Within r2SCAN meta-GGA, IrMgSn [Pnma] (remark: metallic, and in good metals electrons carry most of the heat) is found to have a bulk over shear modulus of 2.28, a longitudinal sound speed of 4.07 km/s, a transverse sound speed of 2.14 km/s, a mean sound speed of 2.39 km/s, a Debye temperature of 260 K and a minimum lattice thermal conductivity of 0.62 W/(m K).
La3P4Pd4 [Immm] was studied in r2SCAN meta-GGA (remark: metallic, and in good metals electrons carry most of the heat), where its bulk over shear modulus equals 2.01, its longitudinal sound speed equals 5.09 km/s, its transverse sound speed equals 2.79 km/s, its mean sound speed equals 3.11 km/s, its Debye temperature equals 343 K and its minimum lattice thermal conductivity equals 0.82 W/(m K).
Bi2ZnO6 [P-31m] was studied in r2SCAN meta-GGA, where its bulk over shear modulus equals 3.02, its longitudinal sound speed equals 4.58 km/s, its transverse sound speed equals 2.19 km/s, its mean sound speed equals 2.47 km/s, its Debye temperature equals 314 K and its minimum lattice thermal conductivity equals 0.91 W/(m K).
Within r2SCAN meta-GGA, CrMgO4 [C2/m] is found to have a bulk over shear modulus of 2.22, a longitudinal sound speed of 6.96 km/s, a transverse sound speed of 3.69 km/s, a mean sound speed of 4.13 km/s, a Debye temperature of 532 K and a minimum lattice thermal conductivity of 1.5 W/(m K).
Within r2SCAN meta-GGA, Ag3MgZn4 [Immm] (remark: metallic, and in good metals electrons carry most of the heat) is found to have a bulk over shear modulus of 3.82, a longitudinal sound speed of 3.93 km/s, a transverse sound speed of 1.73 km/s, a mean sound speed of 1.95 km/s, a Debye temperature of 232 K and a minimum lattice thermal conductivity of 0.65 W/(m K).
Within r2SCAN meta-GGA, GeSmTi [P4/nmm] (remark: metallic, and in good metals electrons carry most of the heat) is found to have a bulk over shear modulus of 1.55, a longitudinal sound speed of 4.80 km/s, a transverse sound speed of 2.83 km/s, a mean sound speed of 3.13 km/s, a Debye temperature of 333 K and a minimum lattice thermal conductivity of 0.74 W/(m K).
Ba2CoCu2O2S2 [I4/mmm] was studied in r2SCAN meta-GGA, where its bulk over shear modulus equals 1.98, its longitudinal sound speed equals 4.89 km/s, its transverse sound speed equals 2.68 km/s, its mean sound speed equals 2.99 km/s, its Debye temperature equals 345 K and its minimum lattice thermal conductivity equals 0.85 W/(m K).
AgBiSe3Sr [P2_1/m] was studied in r²SCAN+rVV10, where its bulk over shear modulus equals 2.02, its longitudinal sound speed equals 3.39 km/s, its transverse sound speed equals 1.85 km/s, its mean sound speed equals 2.07 km/s, its Debye temperature equals 205 K and its minimum lattice thermal conductivity equals 0.44 W/(m K).
Within r2SCAN meta-GGA, Na2AgAs [Cmcm] is found to have a bulk over shear modulus of 1.73, a longitudinal sound speed of 3.69 km/s, a transverse sound speed of 2.11 km/s, a mean sound speed of 2.35 km/s, a Debye temperature of 247 K and a minimum lattice thermal conductivity of 0.55 W/(m K).
Within r2SCAN meta-GGA, AlInN2Sc4 [P-6m2] (remark: metallic, and in good metals electrons carry most of the heat) is found to have a bulk over shear modulus of 1.40, a longitudinal sound speed of 7.05 km/s, a transverse sound speed of 4.27 km/s, a mean sound speed of 4.71 km/s, a Debye temperature of 550 K and a minimum lattice thermal conductivity of 1.3 W/(m K).
BaCu3O4 [Cmmm] was studied in r2SCAN meta-GGA, where its bulk over shear modulus equals 2.17, its longitudinal sound speed equals 5.11 km/s, its transverse sound speed equals 2.73 km/s, its mean sound speed equals 3.05 km/s, its Debye temperature equals 368 K and its minimum lattice thermal conductivity equals 0.97 W/(m K).
Within r2SCAN meta-GGA, Cu4O(PO4)2 [Pnma] is found to have a bulk over shear modulus of 2.48, a longitudinal sound speed of 6.12 km/s, a transverse sound speed of 3.13 km/s, a mean sound speed of 3.51 km/s, a Debye temperature of 465 K and a minimum lattice thermal conductivity of 1.4 W/(m K).
Within r2SCAN meta-GGA, schafarzikite-type MgO4Sb2 is found to have a bulk over shear modulus of 2.35, a longitudinal sound speed of 4.19 km/s, a transverse sound speed of 2.18 km/s, a mean sound speed of 2.44 km/s, a Debye temperature of 292 K and a minimum lattice thermal conductivity of 0.77 W/(m K).
Within r²SCAN+U, Bi2MnO6Sn [R3] is found to have a bulk over shear modulus of 3.41, a longitudinal sound speed of 3.88 km/s, a transverse sound speed of 1.78 km/s, a mean sound speed of 2.01 km/s, a Debye temperature of 249 K and a minimum lattice thermal conductivity of 0.72 W/(m K).
In2O5Sr2 [C2/m] was studied in r2SCAN meta-GGA, where its bulk over shear modulus equals 2.46, its longitudinal sound speed equals 5.66 km/s, its transverse sound speed equals 2.91 km/s, its mean sound speed equals 3.26 km/s, its Debye temperature equals 395 K and its minimum lattice thermal conductivity equals 1.1 W/(m K).
MnSbTi [P4/nmm] was studied in r2SCAN meta-GGA (remark: metallic, and in good metals electrons carry most of the heat), where its bulk over shear modulus equals 2.04, its longitudinal sound speed equals 4.62 km/s, its transverse sound speed equals 2.51 km/s, its mean sound speed equals 2.80 km/s, its Debye temperature equals 316 K and its minimum lattice thermal conductivity equals 0.77 W/(m K).